DFT results

formula; symmetry; theory; result
CaPbF6; R-3, no. 148; hybrid DFT (HSE06); theoretical VBM–CBM gap 5.96 eV
AlMoO4; C2/m, no. 12; r2SCAN+U; theoretical density 4.47 g/cm³